Computed values

Crystal & Space group & Case & Method & Remark & Result & expt. \\
\hline
Co3Al & Fm-3m & - & DFT (r2SCAN) & - & interband ε2 (3 eV) 9.8; interband ε2 (5 eV) 6.4 & - \\
Zn2Ni4La3 & C2/m, no. 12 & - & DFT (r2SCAN) & - & bulk modulus 82 GPa & - \\
Au4Ca3 & R-3, no. 148 & - & DFT (r2SCAN) & - & plasma frequency 3.54 eV; rms Fermi velocity 5.53 ×10⁵ m/s; resistivity times mean free path 22.8 ×10⁻¹⁶ Ω m²; lowest plasma frequency 3.45 eV; highest plasma frequency 3.73 eV; resistivity times mean free path along best axis 20.3 ×10⁻¹⁶ Ω m² & - \\
Al4CuNi5 & P4/mmm, no. 123 & - & DFT (r2SCAN) & - & reflectance (450 nm) 42 %; reflectance (550 nm) 47 %; reflectance (633 nm) 56 %; reflectance (650 nm) 57 % & - \\
Zn5Au2Pd2 & P-1, no. 2 & - & DFT (r2SCAN) & - & shear modulus 33.1 GPa; Young's modulus 91.5 GPa; Poisson ratio 0.38; density 11.6 g/cm³; hydrostatic bulk modulus 130 GPa; universal anisotropy index 1.8 & - \\
Cs2Zn(N3)4 & Pca21 & (100) surface, ending in Cs over 3 N, from the bulk band edges & hybrid DFT (HSE06) & - & surface electron affinity -0.12 eV & - \\
In(101) deposited on NaTaO3(001) (orthorhombic perovskite structure) & - & - & r2SCAN+rVV10 & - & spacing 2.31 Å & - \\
Zr2HfSe6 & P-3m1, no. 164 & - & r2SCAN + SOC & The undoped crystal's own electrons and holes change the coefficient by 10 μV/K or more up to 10¹⁸ per cm³ at 600 K and up to 10¹⁹ at 900 K, and the second set's often at heavier doping and lower temperature too. Those values hang on the gap, and on giving electrons and holes the same relaxation time. r2SCAN usually makes a gap too narrow. HSE06 gives these bands a gap of 0.82 eV & undoped Seebeck coefficient (300 K) 59 μV/K; undoped Seebeck coefficient (600 K) 24 μV/K & - \\
SnPd4La2Si3 & P-4m2, no. 115 & 119Sn Mössbauer effect & DFT (r2SCAN) & - & isomer shift against CaSnO3 or SnO2 (Sn) 1.76 mm/s; quadrupole splitting (Sn) 1.50 mm/s; field gradient Vzz (Sn) -18.1 ×10²¹ V/m²; field gradient's asymmetry (Sn) 0.00 & - \\
β-quartz-type FePO4 & - & - & hybrid DFT (HSE06) & - & electronic permittivity 2.78; refractive index 1.67; birefringence 0.025; reflectance below the gap 0.063; electronic polarisability 8.57 Å³ per formula unit & FePO4 (heterosite, Pnma): refractive index = 1.86 (at 589 nm, least principal value, natural mineral, may contain Mn) \\
InAlAs2(001)–Zn interface & - & - & DFT (r2SCAN) & - & interface energy 0.52 J/m² & - \\
Sc6C2Bi3 & I4/mmm, no. 139 & - & PET-OMat-S (machine-learned potential) & without LO-TO splitting & highest zone-center phonon frequency 535 cm⁻¹ & - \\